{"compound": "Al1 Co1 Sc3", "space_group": "C2/m", "method": "r²SCAN", "bare plasma frequency ω_pl [eV]": 1.90, "rms band velocity at the Fermi level [×10⁵ m/s]": 1.86, "λ × ρ_0 [×10⁻¹⁶ Ω m²]": 27.2, "minimum plasma frequency [eV]": 1.19, "maximum Drude plasma frequency [eV]": 2.57, "product of bulk resistivity and mean free path (ρ_0λ) along the optimal axis [×10⁻¹⁶ Ω m²]": 15.5}
{"compound": "C3 Fe1 Sc3", "space_group": "Cmcm", "method": "r²SCAN", "bare plasma frequency ω_pl [eV]": 2.25, "rms band velocity at the Fermi level [×10⁵ m/s]": 2.57, "λ × ρ_0 [×10⁻¹⁶ Ω m²]": 27.1, "minimum plasma frequency [eV]": 1.56, "maximum Drude plasma frequency [eV]": 2.65, "product of bulk resistivity and mean free path (ρ_0λ) along the optimal axis [×10⁻¹⁶ Ω m²]": 19.2}
{"compound": "Ra2MgRuO6", "space_group": "Fm-3m", "method": "r²SCAN", "bare plasma frequency ω_pl [eV]": 0.91, "rms band velocity at the Fermi level [×10⁵ m/s]": 1.09, "λ × ρ_0 [×10⁻¹⁶ Ω m²]": 71.9}
{"compound": "SrCoNi", "space_group": "Imma", "method": "r²SCAN", "bare plasma frequency ω_pl [eV]": 3.25, "rms band velocity at the Fermi level [×10⁵ m/s]": 3.58, "λ × ρ_0 [×10⁻¹⁶ Ω m²]": 18.9, "minimum plasma frequency [eV]": 3.09, "maximum Drude plasma frequency [eV]": 3.52, "product of bulk resistivity and mean free path (ρ_0λ) along the optimal axis [×10⁻¹⁶ Ω m²]": 14.8}
{"compound": "Ca1 Ir1 La1 O6", "space_group": "P-31c", "method": "r²SCAN", "bare plasma frequency ω_pl [eV]": 0.95, "rms band velocity at the Fermi level [×10⁵ m/s]": 1.01, "λ × ρ_0 [×10⁻¹⁶ Ω m²]": 59.4, "minimum plasma frequency [eV]": 0.92, "maximum Drude plasma frequency [eV]": 1.01, "product of bulk resistivity and mean free path (ρ_0λ) along the optimal axis [×10⁻¹⁶ Ω m²]": 52.3}
{"compound": "La1 P1 Rh3", "space_group": "I4mm", "method": "r²SCAN", "bare plasma frequency ω_pl [eV]": 3.27, "rms band velocity at the Fermi level [×10⁵ m/s]": 3.75, "λ × ρ_0 [×10⁻¹⁶ Ω m²]": 18.0, "minimum plasma frequency [eV]": 3.06, "maximum Drude plasma frequency [eV]": 3.66, "product of bulk resistivity and mean free path (ρ_0λ) along the optimal axis [×10⁻¹⁶ Ω m²]": 14.4}
{"compound": "Al5 Au5 La2", "space_group": "Pmmm", "method": "r²SCAN", "bare plasma frequency ω_pl [eV]": 4.75, "rms band velocity at the Fermi level [×10⁵ m/s]": 7.21, "λ × ρ_0 [×10⁻¹⁶ Ω m²]": 16.6, "minimum plasma frequency [eV]": 4.60, "maximum Drude plasma frequency [eV]": 4.84, "product of bulk resistivity and mean free path (ρ_0λ) along the optimal axis [×10⁻¹⁶ Ω m²]": 15.5}
{"compound": "Pt6Zn3Ga", "space_group": "P21/m", "method": "r²SCAN", "bare plasma frequency ω_pl [eV]": 4.06, "rms band velocity at the Fermi level [×10⁵ m/s]": 5.12, "λ × ρ_0 [×10⁻¹⁶ Ω m²]": 16.7, "minimum plasma frequency [eV]": 3.15, "maximum Drude plasma frequency [eV]": 4.64, "product of bulk resistivity and mean free path (ρ_0λ) along the optimal axis [×10⁻¹⁶ Ω m²]": 13.1}
{"compound": "Cu1 Ga2 Sc3", "space_group": "P-3m1", "method": "r²SCAN", "bare plasma frequency ω_pl [eV]": 2.64, "rms band velocity at the Fermi level [×10⁵ m/s]": 2.98, "λ × ρ_0 [×10⁻¹⁶ Ω m²]": 23.1, "minimum plasma frequency [eV]": 2.51, "maximum Drude plasma frequency [eV]": 2.71, "product of bulk resistivity and mean free path (ρ_0λ) along the optimal axis [×10⁻¹⁶ Ω m²]": 22.2}
{"compound": "Cu1 Hf1 Pd1 Ti1", "space_group": "P4mm", "method": "r²SCAN", "bare plasma frequency ω_pl [eV]": 4.15, "rms band velocity at the Fermi level [×10⁵ m/s]": 4.43, "λ × ρ_0 [×10⁻¹⁶ Ω m²]": 13.1, "minimum plasma frequency [eV]": 3.94, "maximum Drude plasma frequency [eV]": 4.25, "product of bulk resistivity and mean free path (ρ_0λ) along the optimal axis [×10⁻¹⁶ Ω m²]": 12.6}
{"compound": "Co1 Cr2 Rh9", "space_group": "P4/mmm", "method": "r²SCAN", "bare plasma frequency ω_pl [eV]": 6.02, "rms band velocity at the Fermi level [×10⁵ m/s]": 4.63, "λ × ρ_0 [×10⁻¹⁶ Ω m²]": 6.79, "minimum plasma frequency [eV]": 5.56, "maximum Drude plasma frequency [eV]": 6.24, "product of bulk resistivity and mean free path (ρ_0λ) along the optimal axis [×10⁻¹⁶ Ω m²]": 6.40}
{"compound": "Au1 Ir1 La2 Zn4", "space_group": "Amm2", "method": "r²SCAN", "bare plasma frequency ω_pl [eV]": 3.47, "rms band velocity at the Fermi level [×10⁵ m/s]": 4.31, "λ × ρ_0 [×10⁻¹⁶ Ω m²]": 18.9, "minimum plasma frequency [eV]": 2.85, "maximum Drude plasma frequency [eV]": 4.10, "product of bulk resistivity and mean free path (ρ_0λ) along the optimal axis [×10⁻¹⁶ Ω m²]": 14.6}